{"compound": "beta1-Cu3Al", "space_group": "Fm-3m", "method": "PET-OMAD-S (machine-learned potential)", "cell volume per atom [Å³ per atom]": 12.0}
{"compound": "TiRhAl2", "space_group": "P3m1", "system": "using the TiAgAl2 cell parameters", "method": "PW91", "density of electronic states g(E) within roughly 0.2 eV on either side of the Fermi level [states/eV per atom]": 0.893, "Fermi-surface average of v_F [10⁵ m/s]": 2.561}
{"compound": "Li2MgAl", "space_group": "F-43m", "method": "r²SCAN", "crystallographic density D_x [g/cc]": 1.49, "formation energy with respect to competing phases [meV/atom]": 26, "cohesive energy of the solid [eV per atom]": 2.23, "total density of states (TDOS) at E_F [per eV per atom]": 0.28}
{"compound": "Ba[BO(OH)2]2", "space_group": "C2/m", "method": "HSE", "theoretical VBM–CBM gap [eV]": 6.74}
{"compound": "RuOs3Si4", "space_group": "Im-3m", "method": "GGA-PBEsol", "longitudinal wave speed c_L in a polycrystal [km s⁻¹]": 6.144, "transverse sound velocity v_t of the polycrystalline aggregate [km s⁻¹]": 3.240, "Debye temperature from elastic wave velocities [K]": 463.4}
{"compound": "NaNb2CS2", "space_group": "P-3m1", "method": "GGA-PBEsol", "minimum eigenvalue of the electron-phonon resistivity tensor ρ_e-ph at 300 K [uOhm cm]": 41.03, "electrical resistivity anisotropy ratio (max/min)": 17.83, "phonon-limited electrical resistivity at 77 K from the Ziman formula [uOhm cm]": 9.32, "relative temperature coefficient of the electron-phonon resistivity, d(ln ρ)/dT, at 300 K [% per K]": 0.37, "Drude transport lifetime τ_tr at T = 300 K [fs]": 5.3, "PBEsol plasma energy [eV]": 3.95}
{"compound": "ordered Na0.5Li0.5S", "space_group": "P6_3/mmc", "method": "r2SCAN, of the electrons alone, at long wavelengths", "optical birefringence": 0.318}
{"compound": "CsPt3Pb", "space_group": "Cmcm", "method": "r²SCAN", "crystallographic density D_x [g/cc]": 10.89, "cohesive energy of the solid [eV per atom]": 4.29, "total density of states (TDOS) at E_F [per eV per atom]": 0.65}
{"compound": "rocksalt MgSe", "space_group": "Fm-3m", "system": "uniaxial strain ε = -0.75% along [110]", "expt.": "unstrained MgSe (rock salt, Fm-3m): refractive index 2.44 (at 589 nm); unstrained MgSe (rock-salt, Fm-3m): electronic permittivity 5.95", "method": "GGA-PBE", "lowest optical phonon frequency at Γ (imaginary shown as negative) [cm⁻¹]": 168.1, "relative permittivity ε_r (electronic contribution, averaged over directions)": 6.613, "static refractive index n(0) averaged over directions": 2.572}
{"compound": "CsAgCdTe2", "space_group": "P2_1/c", "system": "temperature: 300", "method": "Boltzmann equation in r2SCAN+rVV10", "lattice thermal conductivity (κ_xx + κ_yy + κ_zz)/3 at 300 K (r2SCAN, BTE) [W/(m·K)]": 0.37, "minimum over directions of the lattice thermal conductivity κ_l at 300 K from r2SCAN Boltzmann transport [W/(m·K)]": 0.31, "κ_L anisotropy (max/min) at 300 K from the r²SCAN phonon BTE": 1.29, "r2SCAN+vdW average phonon linewidth-to-frequency ratio at 300 K [%]": 6.5, "relative coherence contribution to the lattice thermal conductivity at 300 K (dispersion-corrected r2SCAN) [%]": 38}
{"compound": "BaCdBi2", "space_group": "I4/mmm", "method": "r2SCAN+rVV10", "magnetization M [μ_B/atom]": 0.00}
{"compound": "K2OsI6", "space_group": "P2_1/c", "method": "r2SCAN+rVV10", "max. atomic moment [Bohr magnetons]": 1.31, "J_s [T]": 0.00, "E(lowest non-FM order) − E(FM) [meV per magnetic atom]": -7.9}
{"compound": "CsZr2Se4", "space_group": "P2/m", "system": "treated as non-magnetic", "method": "GGA-PBE", "cell volume per atom [Å³ per atom]": 32.2}
{"compound": "SrGaSnH", "space_group": "P3m1", "method": "GGA-PBEsol", "bulk modulus B_0 [GPa]": 44}
{"compound": "Si", "system": "(110) surface plane, H-terminated 3.8 Å slab", "expt.": "bulk Si (adamantine, Fd-3m): band gap 1.12 eV (300 K)", "method": "LDA", "theoretical VBM–CBM gap [eV]": 2.04}
{"compound": "CsKPb2F6", "space_group": "I-42m", "method": "r²SCAN", "theoretical VBM–CBM gap [eV]": 3.57}
{"compound": "ordered Sc0.25Al0.75N", "space_group": "P3m1", "method": "GGA-PBEsol", "lattice parameter a [Å]": 3.200, "c [Å]": 10.24, "crystallographic density D_x [g/cc]": 3.327, "⟨d_NN⟩ [Å]": 1.916}
{"compound": "L12 TiCo3", "method": "r²SCAN", "rms Fermi velocity [10⁵ m/s]": 3.39, "ω_p²(majority spin) − ω_p²(minority spin) [eV²]": -11.6}
{"compound": "ordered ZnS0.5Te0.5", "space_group": "R3m", "system": "uniaxial strain ε = -1.5% along [0001]", "method": "LDA", "cell volume per atom [Å³ per atom]": 23.1}
{"compound": "NaMgP", "space_group": "P4/nmm", "system": "element: Na, at: M", "method": "PBEsol, harmonic", "Na RMS thermal displacement per Cartesian direction at 298 K from PBEsol [Å]": 0.176}
{"compound": "Ca2Sc3Ge2Si2", "space_group": "P2_1/c", "method": "GGA-PBE", "max. atomic moment [Bohr magnetons]": 0.12, "J_s [T]": 0.03, "magnitude of the spin polarization at the Fermi level [%]": 5, "E(lowest non-FM order) − E(FM) [meV per magnetic atom]": 5}
{"compound": "Li3Ni2MoO6", "space_group": "C2/m", "method": "r2SCAN+U", "cell volume per atom [Å³ per atom]": 9.2}
{"compound": "NbIrBe", "space_group": "P-62m", "method": "r²SCAN", "crystallographic density D_x [g/cc]": 12.24, "formation energy with respect to competing phases [meV/atom]": -71, "cohesive energy of the solid [eV per atom]": 6.42, "total density of states (TDOS) at E_F [per eV per atom]": 0.50}
{"compound": "TiNiSi", "space_group": "F-43m", "method": "GGA-PBEsol", "remark": "without LO-TO splitting", "maximum zone-center phonon frequency (no LO-TO splitting) [cm⁻¹]": 343}
{"compound": "NaCuO2", "space_group": "C2/m", "method": "HSE", "theoretical minimum direct band gap [eV]": 2.819}
{"compound": "half-Heusler LiZnAs", "space_group": "F-43m", "expt.": "band gap 1.51 eV", "method": "GW (G0W0@PBE)", "theoretical minimum direct band gap [eV]": 1.444}
{"compound": "Ge", "space_group": "P4_32_12", "system": "Si(Ge) center (site 1 of 2), substitution level 1/24", "method": "GGA-PBEsol", "remark": "doubtful", "substitution energy E_sub [eV]": 0.21}
{"compound": "Cs2TlInCl6", "space_group": "P2_1/c", "system": "gap: HSE06", "method": "the Bethe-Salpeter equation (on r2SCAN's bands)", "Bethe-Salpeter binding energy E_b of the first singlet exciton [eV]": 0.732}
{"compound": "BiMgO3F", "space_group": "Amm2", "method": "HSE", "theoretical VBM–CBM gap [eV]": 1.43}
{"compound": "NaTaO2", "space_group": "P6_3/mmc", "method": "HSE", "theoretical min. direct gap [eV]": 2.38}
{"compound": "Cu2InScO4", "space_group": "R-3m", "method": "PET-OMat-S+D3(BJ) (machine-learned potential)", "remark": "without LO-TO splitting", "maximum zone-center phonon frequency (no LO-TO splitting) [cm⁻¹]": 725}
{"compound": "anti-PbO-type CoSe", "system": "double counting: fixed, kelvin: 600", "method": "PBEsol+DMFT at 600 K with a fixed double counting, paramagnetic", "theoretical paramagnetic-phase band gap from dynamical mean-field theory [eV]": 0.0, "m*/m_band (DMFT)": 1.7, "DMFT electronic specific heat coefficient per formula unit [mJ/(mol K²)]": 13.5, "largest long-lived local moment along one axis in paramagnetic DMFT [Bohr magnetons]": 0.5, "largest DMFT instantaneous local moment m_inst along the spin quantisation axis [Bohr magnetons]": 1.60}